{"compound": "Ni4Hg2ZnAl2", "space_group": "I4/mmm", "method": "r2SCAN", "unit cell volume (Z = 2) [Å³]": 245.9}
{"compound": "monoclinic ordered W0.25Mo0.75S1.5Te0.5", "space_group": "Pm", "method": "optB88-vdW", "unit cell volume (12 atoms) [Å³]": 248.7, "volume per atom [Å³]": 20.73}
{"compound": "HfZrW2Re2", "space_group": "Imm2", "method": "PBEsol", "unit cell volume [Å³]": 210.0, "number of formula units Z": 2}
{"compound": "monoclinic Zr2TiV3N8", "space_group": "Cm", "method": "PBEsol", "unit cell volume [Å³]": 270.4, "number of formula units Z": 2}
{"compound": "rhombohedral Sn4P3", "space_group": "R-3m", "method": "r2SCAN", "unit cell volume (hexagonal axes) [Å³]": 489.7, "number of formula units Z": 3}
{"compound": "tetragonal RbBrF", "space_group": "I4/mmm", "method": "r2SCAN", "unit cell volume [Å³]": 320.8, "number of formula units Z": 4}
{"compound": "cubic TiCo2Be", "space_group": "Fm-3m", "method": "r2SCAN", "unit cell volume (Z = 4) [Å³]": 170.2}
{"compound": "trigonal PbZn5Se6", "space_group": "P3m1", "method": "r2SCAN", "unit cell volume (12 atoms) [Å³]": 298.4}